First-principles data

## Ta5Au [C2/m]
r2SCAN+rVV10 results
conventional cell volume: 212.2 Å³
number of formula units Z: 2

## NiScAsO₆ [P312, trigonal]
r2SCAN+U results
unit-cell volume: 90.18 Å³
number of atoms in the cell: 9

## ThB₁₂ (thorium dodecaboride) [Fm3̄m, cubic]
CHGNet 0.3.0 (machine-learned potential) results
unit cell volume (52 atoms): 438.4 Å³
volume per atom: 8.431 Å³

## Ti (titanium) [Im3̄m, cubic]
DFT (PBE) results
cell volume V (2 atoms): 34.43 Å³

## half-Heusler ZrCoBi
DFT (PBEsol) results
cell volume V (12 atoms): 231.5 Å³

## LuRh₃Tl₂ [P3̄m1, trigonal]
DFT (r2SCAN) results
volume of the conventional unit cell (12 atoms): 212.3 Å³
volume per atom: 17.69 Å³

## LuPaO4 [C2/m]
DFT (r2SCAN) results
cell volume V: 301.9 Å³
number of formula units Z: 4
volume per atom: 12.58 Å³

## AgCuZn₂ [I4/mmm, tetragonal]
r2SCAN+D3(BJ)-ATM results
unit cell volume: 111.1 Å³
number of formula units Z: 2
volume per atom: 13.89 Å³